DFT results

r2SCAN+rVV10 predicts that NaAlS2 [R-3m] has a cell volume (hexagonal axes) of 212.3 Å³ and a number of formula units Z of 3. DFT (LDA) predicts that Au3Cd [I4/mmm] has a unit cell volume (Z = 2) of 137.2 Å³ and a volume per atom of 17.15 Å³. DFT (PBEsol) gives HfCu [Pm-3m] a unit cell volume (Z = 1) of 32.77 Å³. DFT (r2SCAN) predicts that Ba3MgGa4 [Pmmn] has a unit-cell volume of 497.8 Å³ and a number of atoms in the cell of 16.